DFT results

r2SCAN+rVV10 gives PrMo2Si2C [P4/mmm] a cell volume (Z = 1) of 96.54 Å³ and a volume per atom of 16.09 Å³.
DFT (PBE) gives tetragonal IrPd [P4/mmm] a cell volume (2 atoms) of 29.63 Å³ and a volume per atom of 14.81 Å³.
DFT (PBEsol) predicts that Tl2Te5 [I4/m] has a cell volume (Z = 2) of 466.9 Å³.
LAK gives 3R-AgInO2 a cell volume (hexagonal axes, Z = 3) of 185.2 Å³.